{"compound": "monoclinic TlTbW2O8", "space_group": "C2/c", "method": "r2SCAN", "mean electron effective mass [electron masses]": 2.10}
{"compound": "orthorhombic BaHfSe3", "space_group": "Amm2", "method": "r2SCAN", "mean electron effective mass [electron masses]": 0.23}
{"compound": "KAg3ZnC6N6", "space_group": "P312", "method": "r2SCAN", "remark": "doubtful: it relaxed to a cell whose proportions differ from the given one's by over 8%", "mean electron effective mass [electron masses]": 0.55}
{"compound": "orthorhombic CsRbInBr3", "space_group": "Cmmm", "method": "r2SCAN+rVV10", "mean electron effective mass [electron masses]": 0.79}
{"compound": "triclinic C16H23N3O5", "space_group": "P1", "method": "r2SCAN+rVV10", "mean electron effective mass [electron masses]": 6.70}
{"compound": "orthorhombic MgGeSbAs", "space_group": "I2_12_12_1", "method": "mBEEF", "mean electron effective mass [electron masses]": 0.09}
{"compound": "PbFCl-type praseodymium oxychloride", "space_group": "P4/nmm", "method": "r2SCAN", "mean electron effective mass [electron masses]": 0.52}
{"compound": "monoclinic PbN3Br", "space_group": "P2_1/m", "method": "LDA", "mean electron effective mass [electron masses]": 0.94}